DFT results

At the PET-OMat-S (machine-learned potential) level, CrP (P6₃/mmc) shows a conventional cell volume of 49.15 Å³ and a number of formula units Z of 2.